WMoGeSi₃ [Cm] by r2SCAN meta-GGA => volume of the unit cell 165.6 Å³, number of formula units Z 2
Nb₂O₂Cl₃F [C2] by r²SCAN+rVV10 => volume of the unit cell 606.4 Å³, number of formula units Z 4
V₂MoO₈ [Pmmn] by r²SCAN+rVV10 => volume of the unit cell 284.2 Å³, number of formula units Z 2
tetragonal PdO [P4₂/mmc] by PET-MAD-S 1.6+D3(BJ) (machine-learned potential) => volume of the unit cell (Z = 2) 49.42 Å³
HfSiO₄ [F4̄3m] by r2SCAN meta-GGA => volume of the unit cell (24 atoms) 548.3 Å³
Al₂W₃N₆ [Cmcm] by r2SCAN meta-GGA => volume of the unit cell (44 atoms) 462.0 Å³
Sn2GeSe3 [P-3m1] by DFT (PBE) => volume of the unit cell 155.6 Å³, number of atoms in the cell 6
CoRhAl₂ [P4/mmm] by PET-OMat-S (machine-learned potential) => volume of the unit cell (4 atoms) 50.35 Å³, volume per atom 12.59 Å³